Simulation summary

Within DFT-LDA, CdHg₂S₃ (space group P3m1) is found to have a cell volume V of 148.9 Å³, a number of atoms in the cell of 6 and a volume per atom of 24.82 Å³.
Within GGA-PBEsol, Hf₃TiC₂S₂ (space group P6̄m2) is found to have a cell volume V (16 atoms) of 223.5 Å³ and a volume per atom of 13.97 Å³.